Simulation summary

## TiNb2Zn6 (P6/mmm, no. 191)
r2SCAN results
titanium site moment: 0.14 μ_B

## Mg6Si2N (Fm-3m, no. 225)
r²SCAN-L results
formation energy: -0.26 eV/atom